DFT results

lanthanum dititanate (Cmc2₁, orthorhombic) was studied in r²SCAN, where its refractive index for polarisation parallel to the a-axis equals 2.317, its refractive index for polarisation parallel to the b-axis equals 2.216 and its refractive index nc (E ∥ c) equals 2.274.
Within r²SCAN, Sr₂LaTaN₄ (Pmn2₁, orthorhombic) is found to have a refractive index for polarisation parallel to the a-axis of 2.361, a refractive index for polarisation parallel to the b-axis of 2.228 and a refractive index nc (E ∥ c) of 2.331.